DFT results

When GdRh3C [Pm-3m] is calculated with PET-OMat-S (machine-learned potential), the conventional cell volume (Z = 1) is 73.35 Å³.
When tetragonal trinickel phosphide is calculated with revTPSS, the conventional cell volume is 335.4 Å³ and the number of atoms in the cell is 32.
We ran DFT-LDA on tetragonal Pb2MoWO8 [I-4] and found that its conventional cell volume is 344.1 Å³, its number of formula units Z is 2 and its volume per atom is 14.34 Å³.
We ran DFT (PBEsol) on monoclinic Sc4In3GaN8 [Pm] and found that its conventional cell volume is 184.3 Å³ and its number of formula units Z is 1.
When orthorhombic Co3Ni3Cd2C2 [Pmmm] is calculated with DFT (PBE), the conventional cell volume (10 atoms) is 113.4 Å³ and the volume per atom is 11.34 Å³.
When monoclinic La5Ir2O12 [C2/m] is calculated with r2SCAN meta-GGA, the conventional cell volume is 586.0 Å³ and the number of formula units Z is 2.
When Ca3La2 [R-3m] is calculated with SOGGA, the conventional cell volume (hexagonal axes, Z = 3) is 568.2 Å³ and the volume per atom is 37.88 Å³.
When monoclinic Ba2Bi2O5 [P2_1/c] is calculated with DFT-LDA, the conventional cell volume is 318.1 Å³, the number of formula units Z is 2 and the volume per atom is 17.67 Å³.
When HgPbF6 [R-3] is calculated with AM05, the conventional cell volume (hexagonal axes, Z = 3) is 363.9 Å³ and the volume per atom is 15.16 Å³.
We ran PET-OMAD-S (machine-learned potential) on cubic Ti2MoCu [Fm-3m] and found that its conventional cell volume (Z = 4) is 231.4 Å³.
We ran MS-B86bl on YCuInAl4 [P4/mmm] and found that its conventional cell volume is 133.4 Å³, its number of formula units Z is 1 and its volume per atom is 19.06 Å³.
We ran r2SCAN+rVV10 on SbBN2 [P-62m] and found that its conventional cell volume is 145.5 Å³ and its number of atoms in the cell is 12.
We ran r2SCAN+rVV10 on Ag8Hg3AuGe4Te8S8 [P1] and found that its conventional cell volume is 837.4 Å³, its number of atoms in the cell is 32 and its volume per atom is 26.17 Å³.
When tetragonal WNi6Ga [P4/mmm] is calculated with r2SCAN meta-GGA, the conventional cell volume is 90.72 Å³ and the number of formula units Z is 1.
We ran PET-OMat-S (machine-learned potential) on orthorhombic TiNiGe [Pnma] and found that its conventional cell volume (12 atoms) is 168.0 Å³.
When cubic Ti6MoSn [Pm-3] is calculated with PET-MAD-S 1.6 (machine-learned potential), the conventional cell volume is 137.9 Å³ and the number of formula units Z is 1.